DFT results

| Compound | Symmetry | System | Method | Formation energy with Fermi level in mid gap [eV] |
|---|---|---|---|---|
| NaAu(IO3)4 | P1 | Na vacancy, in equilibrium with the phases into which the crystal would decompose | r²SCAN with HSE06 band edges | 1.10 |